Simulation summary

Calculations on delafossite CuAlO2 in R-3m, #166 with HSE06+BSE (remark: doubtful: the reference from which the result counts may be unsound) yield a binding energy of the lowest direct exciton of 0.573 eV. With G0W0+BSE, we obtain for Li8SnSiO8 in Amm2, #38 a binding energy of the lowest direct exciton of 1.404 eV, an energy of the lowest bright exciton of 5.588 eV and a refractive index at 589 nm with excitons of 1.671.